compound; symmetry; functional; result
monoclinic Al2Ga2InSb2As3; Cm; SevenNet-l3i5 (machine-learned potential); cell volume (20 atoms) 545.3 Å³
tetragonal LiBF4; I-4; r²SCAN; unit cell volume (Z = 2) 176.4 Å³
NiGaAs; F-43m; SevenNet-0 (machine-learned potential); "unit cell volume 191.0 Å³; number of formula units Z 4"
fcc Pd; -; GFN1-xTB (tight binding); cell volume (4 atoms) 63.21 Å³
tetragonal SnIrBa; P4/nmm; PET-MAD-S 1.6 (machine-learned potential); "volume of the conventional unit cell (6 atoms) 171.7 Å³; volume per atom 28.62 Å³"
monoclinic InPd5; P2/m; HSEsol; unit cell volume (Z = 1) 90.61 Å³
AlNbO4; F-43m; r2SCAN+D3(BJ)-ATM; "volume of the unit cell 564.6 Å³; number of formula units Z 4"
ScZrCu2; Pm; GGA-PBEsol; "volume of the conventional unit cell 67.33 Å³; number of formula units Z 1"
orthorhombic Bi3Li12Sb; Imm2; GGA-PBEsol; unit-cell volume (32 atoms) 646.2 Å³
hexagonal AlNi; P6_3/mmc; DFT-LDA; "volume of the conventional unit cell 47.12 Å³; number of formula units Z 2"
rhombohedral Al2BO3F3; R32; r²SCAN; cell volume V (hexagonal axes, 27 atoms) 234.4 Å³
triclinic Sr4Ag6HgCdAs6O24; P1; r2SCANh; "volume of the conventional unit cell 614.9 Å³; number of formula units Z 1"
rhombohedral GeBi2Te4; R3m; DFT-LDA; "conventional cell volume (hexagonal axes) 650.6 Å³; number of formula units Z 3"
tetragonal AgLaSi; I4_1md; mBEEF; "unit cell volume 283.4 Å³; number of formula units Z 4; volume per atom 23.61 Å³"
tetragonal AlGa2MgBa; I-4m2; r²SCAN; "unit cell volume 238.5 Å³; number of formula units Z 2; volume per atom 23.85 Å³"
monoclinic TaScO4; C2/m; BEEF-vdW; "volume of the conventional unit cell (24 atoms) 338.5 Å³; volume per atom 14.11 Å³"